DFT results

At the SevenNet-0+D3(BJ) (machine-learned potential) level, LaTaO4 (lanthanum tantalate) (space group Cmc2_1) (+3% strain along [100], no Poisson relaxation) shows a strain energy of 13.09 meV atom⁻¹ and a uniaxial tensile stress (negative in compression) of 9.775 GPa.